DFT results

Formula  Space group  System  Method  Remark  Result
beta-zirconium nitride bromide  -  Al replacing Zr  r2SCAN+rVV10 with HSE06 band edges  further charges may be stable  number of unpaired electrons in the +2 charge state 1; number of unpaired electrons in the -1 charge state 0.00
tetragonal AgAl3As2Se2  P-4m2  vanadium replacing Al, 2f site at (0.5, 0.5, 0.26)  r2SCAN with HSE06 band edges  further charges may be stable  number of unpaired electrons in the +1 charge state 1; number of unpaired electrons in the 0 charge state 2; number of unpaired electrons in the -1 charge state 3
In3AlAs4  P-43m  In vacancy  r2SCAN+rVV10 with HSE06 band edges  -  number of unpaired electrons in the +3 charge state 0.00; number of unpaired electrons in the +1 charge state 0.00; number of unpaired electrons in the -2 charge state 1; number of unpaired electrons in the -3 charge state 0.00
M'-lutetium tantalate  P2/c  N replacing O, at (x, y, z) = (0.27, 0.43, -0.0), Wyckoff 4g  r2SCAN with HSE06 band edges  further charges may be stable  number of unpaired electrons in the +3 charge state 0.00; number of unpaired electrons in the +2 charge state 1; number of unpaired electrons in the 0 charge state 1; number of unpaired electrons in the -1 charge state 0.00
Ga5As3S3  Pmm2  S on Ga's site, site 2h at 0.5 0.17 0.5  r2SCAN with HSE06 band edges  -  number of unpaired electrons in the +1 charge state 0.00; number of unpaired electrons in the 0 charge state 1; number of unpaired electrons in the -1 charge state 0.00; number of unpaired electrons in the -2 charge state 1; number of unpaired electrons in the -3 charge state 0.00
AgCd2AlO4  I-42m  Mg on Al's site  r2SCAN with HSE06 band edges  further charges may be stable  number of unpaired electrons in the 0 charge state 1; number of unpaired electrons in the -1 charge state 0.00
orthorhombic La3GaO6  Cmc2_1  interstitial O  r2SCAN with HSE06 band edges  further charges may be stable  number of unpaired electrons in the +2 charge state 0.00; number of unpaired electrons in the +1 charge state 1; number of unpaired electrons in the 0 charge state 0.00; number of unpaired electrons in the -2 charge state 0.00
orthorhombic Ca5Ga2As6  Pbam  Se replacing As, Wyckoff site 4h, x = 0.16, y = 0.1, z = 0.5  r2SCAN with HSE06 band edges  -  number of unpaired electrons in the +1 charge state 0.00; number of unpaired electrons in the 0 charge state 1; number of unpaired electrons in the -1 charge state 0.00
monoclinic La3AgO6  P2/m  Mg replacing La, Wyckoff position 2n (0.39, 0.5, 0.23)  r2SCAN with HSE06 band edges  -  number of unpaired electrons in the +2 charge state 1; number of unpaired electrons in the +1 charge state 0.00; number of unpaired electrons in the -1 charge state 0.00
triclinic Y4Hf3O12  P-1  Al replacing Hf, Wyckoff 2i, at 0.49 0.99 0.75 in direct coordinates  r2SCAN with HSE06 band edges  further charges may be stable  number of unpaired electrons in the 0 charge state 1; number of unpaired electrons in the -1 charge state 0.00
alpha-silicon nitride  -  C replacing Si, 6c lattice site at (0.08, 0.51, 0) in reduced coordinates  r2SCAN with HSE06 band edges  -  number of unpaired electrons in the 0 charge state 0.00; number of unpaired electrons in the -1 charge state 1; number of unpaired electrons in the -2 charge state 0.00
orthorhombic WO2Cl2 (tungsten dichloride dioxide)  Pmc2_1  vacancy on the O sublattice, 2a site at (0, 0.01, 0.23)  r2SCAN+rVV10 with HSE06 band edges  further charges may be stable  number of unpaired electrons in the +2 charge state 0.00; number of unpaired electrons in the +1 charge state 1
rutile magnesium fluoride  P4_2/mnm  O replacing F  r2SCAN with HSE06 band edges  -  number of unpaired electrons in the +3 charge state 0.00; number of unpaired electrons in the +2 charge state 1; number of unpaired electrons in the 0 charge state 1; number of unpaired electrons in the -1 charge state 0.00
rhombohedral AgTaO3 (silver tantalate)  R-3c  vanadium replacing Ta  r2SCAN with HSE06 band edges  further charges may be stable  number of unpaired electrons in the +4 charge state 0.00; number of unpaired electrons in the +3 charge state 1; number of unpaired electrons in the +2 charge state 2; number of unpaired electrons in the 0 charge state 0.00; number of unpaired electrons in the -1 charge state 1; number of unpaired electrons in the -2 charge state 2
α-rhombohedral boron  -  vacancy, Wyckoff site 18h, x = 0.14, y = 0.86, z = 0.14  r2SCAN with HSE06 band edges  -  number of unpaired electrons in the 0 charge state 1; number of unpaired electrons in the -1 charge state 0.00; number of unpaired electrons in the -2 charge state 1
tetragonal KAgO  I4/mmm  H at an interstitial site  r2SCAN with HSE06 band edges  -  number of unpaired electrons in the +1 charge state 0.00; number of unpaired electrons in the 0 charge state 1; number of unpaired electrons in the -1 charge state 0.00